{"compound": "Nb3Ti3C4", "space_group": "P3m1", "method": "DFT-PBEsol", "cell volume V (10 atoms) [Å³]": 126.4}
{"compound": "Ba2ZrSnO6", "space_group": "Fm-3m", "method": "DFT-PBEsol", "unit cell volume [Å³]": 573.3, "number of formula units Z": 4}
{"compound": "Ga5AuTi6", "space_group": "Immm", "method": "PET-MAD-S 1.6 (machine-learned potential)", "unit-cell volume [Å³]": 375.1, "number of atoms in the cell": 24}
{"compound": "B6N5P", "space_group": "Cm", "method": "rev-vdW-DF2", "unit cell volume (24 atoms) [Å³]": 260.0}
{"compound": "Ir19La5P12", "space_group": "P-62m", "method": "DFT-r2SCAN", "volume of the conventional unit cell [Å³]": 569.5, "number of formula units Z": 1, "volume per atom [Å³]": 15.82}
{"compound": "Ir5Ta4", "space_group": "I4/mmm", "method": "DFT-HSE06", "unit cell volume (Z = 2) [Å³]": 281.7}
{"compound": "Ni3Cr", "space_group": "Pmmm", "method": "DFT-r2SCAN", "remark": "doubtful", "conventional cell volume [Å³]": 44.18, "number of formula units Z": 1}
{"compound": "Co7ZnO8", "space_group": "P3m1", "method": "r2SCAN+U", "cell volume (16 atoms) [Å³]": 191.2, "volume per atom [Å³]": 11.95}
{"compound": "Sn2Pb3Se2Te3", "space_group": "R3m", "method": "DFT-r2SCAN", "volume of the conventional unit cell (hexagonal axes, 30 atoms) [Å³]": 949.3}
{"compound": "GaCo2La2", "space_group": "C2/c", "method": "DFT-r2SCAN", "volume of the unit cell [Å³]": 409.0, "number of atoms in the cell": 20}
{"compound": "MoSnInYS8", "space_group": "I-4m2", "method": "DFT-PBEsol", "volume of the unit cell (Z = 2) [Å³]": 592.3, "volume per atom [Å³]": 24.68}
{"compound": "MoW2Ta", "space_group": "C2/c", "method": "DFT-PBEsol", "unit cell volume [Å³]": 256.3, "number of atoms in the cell": 16}
{"compound": "PtScNS", "space_group": "P4/mmm", "method": "PET-OMat-S (machine-learned potential)", "unit cell volume (4 atoms) [Å³]": 57.86}
{"compound": "half-Heusler TiCoAs", "space_group": "F-43m", "method": "DFT-r2SCAN", "unit cell volume [Å³]": 172.4, "number of atoms in the cell": 12}
{"compound": "Sr3CoTa2O9", "space_group": "C2", "method": "PBE+U", "unit cell volume (Z = 2) [Å³]": 397.5, "volume per atom [Å³]": 13.25}
{"compound": "TlPbSeF", "space_group": "R3m", "method": "rev-vdW-DF2", "unit cell volume (hexagonal axes, Z = 6) [Å³]": 614.9}
{"compound": "Cu3MgSc4", "space_group": "Pmmm", "method": "DFT-r2SCAN", "unit cell volume (Z = 1) [Å³]": 146.4}
{"compound": "Cr3F7", "space_group": "C2/m", "method": "r2SCAN+U", "volume of the unit cell (40 atoms) [Å³]": 542.0}
{"compound": "NbSSe", "space_group": "P-3m1", "method": "GFN1-xTB (tight binding)", "unit cell volume [Å³]": 102.4, "number of atoms in the cell": 6, "volume per atom [Å³]": 17.07}
{"compound": "Au3Mg5", "space_group": "I4/mcm", "method": "DFT-r2SCAN", "unit cell volume (32 atoms) [Å³]": 599.0}
{"compound": "Co6NbTa", "space_group": "P4/mmm", "method": "MACE-MPA-0 (machine-learned potential)", "unit cell volume [Å³]": 97.44, "number of formula units Z": 1}
{"compound": "Pb2HgO2Cl2", "space_group": "C2/m", "method": "DFT-HSE06", "cell volume V [Å³]": 320.0, "number of formula units Z": 2, "volume per atom [Å³]": 22.86}
{"compound": "Ag2Cr3TaS8", "space_group": "P1", "method": "DFT-r2SCAN", "unit cell volume (Z = 2) [Å³]": 586.9}
{"compound": "Te4Bi3AsSe2", "space_group": "Cm", "method": "optB86b-vdW", "cell volume V [Å³]": 624.6, "number of atoms in the cell": 20}